DFT results

Formula  Symmetry  Functional  Result
Y4HfN5  I4  r2SCAN  unit cell volume (20 atoms) 277.8 Å³
FrCsMnF5  Pmmm  PBEsol  unit cell volume 173.8 Å³; number of atoms in the cell 8
GaBP2  R3m, no. 160  vdW-DF-C09  cell volume (hexagonal axes, 12 atoms) 192.3 Å³
Pb4SSeTe2  R-3m, no. 166  PBEsol  unit-cell volume (hexagonal axes) 721.3 Å³; number of formula units Z 3
CsNa4CuO2Se  P4/mmm  r2SCAN  volume of the unit cell (Z = 1) 211.2 Å³; volume per atom 23.47 Å³
YbBi2  Cmcm, no. 63  r2SCAN+rVV10  cell volume V (Z = 4) 350.9 Å³
clinopyroxene ZnSiO3  C2/c, no. 15  r2SCAN+rVV10  volume of the conventional unit cell 434.8 Å³; number of formula units Z 8; volume per atom 10.87 Å³
MgGa2S2Se2  P1, no. 1  HSE06  unit-cell volume 168.9 Å³; number of formula units Z 1
YSc3AlN5  Cm, no. 8  MS2  conventional cell volume 230.6 Å³; number of atoms in the cell 20
Y2GaSc9N12  C2/m, no. 12  MACE-MPA-0+D3(BJ) (machine-learned potential)  unit cell volume 559.1 Å³; number of formula units Z 2; volume per atom 11.65 Å³
ZrTi2N3  I4/mmm  PET-OMAD-S (machine-learned potential)  volume of the conventional unit cell (12 atoms) 123.0 Å³; volume per atom 10.25 Å³
AuTlBr4  C2/m  r2SCAN+rVV10  volume of the unit cell (12 atoms) 388.8 Å³; volume per atom 32.40 Å³